Simulation summary

formula  symmetry  method  ε1 at 633 nm  dielectric loss factor ε″ at 633 nm wavelength
Hf5AlSn2  I4/mcm  r²SCAN  0.94  16